First-principles data

AlVSeS3 (P21); r²SCAN+rVV10; net magnetic moment μ: 0.00 μB per atom
AlBaFSi (No. 129); SCAN+rVV10; average volume per atom: 21.5 Å³/atom
Au6Cu5 (No. 71), Zn on the Au site (next to 5 Au and 6 Cu), site fraction 1/18; r2SCAN meta-GGA; energy of substitution: -0.20 eV
O9P2Sn4 (No. 14), Mössbauer hyperfine parameters of 119Sn; r2SCAN meta-GGA; site-averaged isomer shift δ_IS (CaSnO3 or SnO2 reference): 3.31 mm/s